Computed values

Compound	Symmetry	System	Theory	Remark	Result
MgO₆Si₂Zn	C2/c, no. 15	In on the Zn site (InZn), 1 of 4 replaced	r2SCAN	-	cell spin magnetic moment 1 Bohr magnetons; maximum local spin moment 0.245 Bohr magnetons
MgCN2	R-3m	Er substituting for Mg, 1 in 16	PBEsol	doubtful	cell spin magnetic moment 2.159 Bohr magnetons; maximum local spin moment 2.201 Bohr magnetons
CsCuS4	P212121	Sb substituting for S (next to 1 Cu and 1 S), 1 in 32	LDA	-	cell spin magnetic moment 1 Bohr magnetons; maximum local spin moment 0.645 Bohr magnetons
CaP2N4	Cc	Mo substituting for P (site 2 of 2), 1 in 8	rev-vdW-DF2	-	cell spin magnetic moment 1 Bohr magnetons
La₂MoO₅	I4/m, no. 87	Sb on the Mo site (SbMo), 1 of 4 replaced	TASK	doubtful: the moment doesn't fit the electron count, so bands are partly filled on this k-mesh	cell spin magnetic moment 1.796 Bohr magnetons; maximum local spin moment 0.425 Bohr magnetons